bcc Ag by PET-MAD-S 1.6 (machine-learned potential) -> energy relative to fcc 35.91 meV per atom
hexagonal close-packed Ca, started as hcp by MACE-MPA-0 (machine-learned potential) -> energy relative to fcc 0.44 meV per atom